Calculated properties

| Formula | Space group | Theory | Result |
|---|---|---|---|
| In2PAs | No. 156 | PBE | unit-cell volume 111.9 Å³; number of atoms in the cell 4 |
| BiCu2O2(AsO4) | Pnma | r²SCAN+U | cell volume 507.2 Å³; number of atoms in the cell 40; volume per atom 12.68 Å³ |
| 2H-copper(I) gallium oxide | - | MACE-MPA-0 (machine-learned potential) | cell volume V 91.81 Å³; number of atoms in the cell 8; volume per atom 11.48 Å³ |
| AuGaSSe | No. 160 | PET-OMat-S (machine-learned potential) | unit cell volume (hexagonal axes, Z = 3) 231.8 Å³ |